Calculations on UAsTe in #139 with r²SCAN yield a field gradient Vzz (As) of -29.0 ×10²¹ V/m², a field gradient's asymmetry (As) of 0.66, a quadrupole coupling size (As) of 218 MHz, a highest NQR line (As) of 117 MHz, a field gradient Vzz (Te) of -3.65 ×10²¹ V/m² and a field gradient's asymmetry (Te) of 0.18.

With r²SCAN, we obtain for Ba₃Ga₃NbSi₂O₁₄ (barium niobium gallium silicate) in #150 (calculated at 300 K) a cubic forces at classical thermal displacements percent of harmonic of 16, a four phonon percent of heat carrying phonons scattering of 9 and a tunnelling percent of conductivity of 14.

With r²SCAN+rVV10 with HSE06 band edges, we obtain for P63/mmc Zr(0001) on P4/nmm SrHCl(001) (remark: this method failed a lab check: a barrier's change between two metals on one substrate) an electron barrier of 1.30 eV and a hole barrier of 3.74 eV.

Calculations on SnInF₃ in #36 with r²SCAN+rVV10 (remark: has imaginary modes) yield a most imaginary phonon frequency of -81 cm-1, a highest phonon frequency of 439 cm-1 and a highest longitudinal phonon frequency at gamma of 439 cm-1.